Computed values

crystal & space group & theory & remark & net magnetic moment [μB per formula unit] \\
\hline
V$_{2}$Ir$_{9}$Zn & P4/mmm, no. 123 & DFT (r2SCAN) & - & 0.00 \\
MgTiIr$_{2}$Sb$_{2}$ & P$\bar{4}$m2, no. 115 & DFT (r2SCAN) & - & 0.00 \\
Tc$_{2}$AlB$_{2}$ & P4/mbm, no. 127 & DFT-PBEsol & - & 0.00 \\
La$_{2}$Hf$_{4}$O$_{11}$ & C2, no. 5 & DFT (r2SCAN) & - & 0.00 \\
Zn$_{2}$Al$_{3}$CrO$_{8}$ & R$\bar{3}$m, no. 166 & DFT (r2SCAN) & the magnetic order is undecided & 3.00 \\
RbLiPbF$_{6}$ & P$\bar{3}$1c, no. 163 & r2SCAN+rVV10 & - & 0.00 \\
IrAg3 & Pnnm & DFT-PBE & another spin order may be lower & 0.54 \\
YCo$_{4}$Al & F$\bar{4}$3m, no. 216 & DFT (r2SCAN) & - & 6.1 \\
CaPt$_{2}$B & P6$_{2}$22, no. 180 & DFT (r2SCAN) & - & 0.00 \\
MnFe2Ga & Immm & DFT-PBEsol & - & 5.80 \\
TeSe$_{2}$ & P3m1, no. 156 & r2SCAN+D4 & - & 0.00 \\
MnAu$_{2}$ & I4/mmm, no. 139 & DFT-PBEsol & - & 3.98 \\
CsZnTiOF$_{5}$ & Imma, no. 74 & hybrid DFT (HSE06) & - & 0.00 \\
VTaGe & P-62m & DFT (r2SCAN) & - & 1.27 \\
NbGeB & Cmcm, no. 63 & r2SCAN+rVV10 & - & 0.00 \\
Cu$_{5}$NbO$_{4}$ & P$\bar{1}$, no. 2 & DFT (r2SCAN) & - & 0.00 \\
KLiSn2Te3 & P4/nmm & r2SCANh & - & 0.00 \\
AgCuVO$_{4}$ & Pnma, no. 62 & PBE+U & - & 0.00 \\
PrZnAsO & P4/nmm, no. 129 & r2SCAN+rVV10 & 4f moments left out & 0.00 \\
SmPd3Al9 & R32 & DFT (r2SCAN) & 4f moments left out & 0.00 \\
MoCrRuB2 & Pnnm & DFT-PBE & - & 0.00 \\
Cd$_{5}$Zn$_{19}$O$_{24}$ & Pmm2, no. 25 & hybrid DFT (HSE06) & - & 0.00 \\
BiCo7O12 & Im-3 & DFT (r2SCAN) & another spin order may be lower & 2.0 \\
MgPt$_{3}$O$_{6}$ & Cmmm, no. 65 & DFT (r2SCAN) & - & 0.00 \\